Calculated properties

Crystal; Space group; System; Theory; Remark; Result
PbPtBr6; C2/c, monoclinic; -; r²SCAN+rVV10; -; volume 30 Å³/atom
Mg4Au; I4/m, tetragonal; -; r²SCAN; -; resistivity times mean free path along worst axis 12.7 ×10⁻¹⁶ Ω m²
CeNbO4; C2/c; (010) surface, ending in 2 O over Ce, from the bulk band edges; HSE06; -; surface electron affinity 2.8 eV
Bi6RuO12; P-1, triclinic; -; r²SCAN; may be too low, without LO-TO splitting; highest phonon frequency 665 cm-1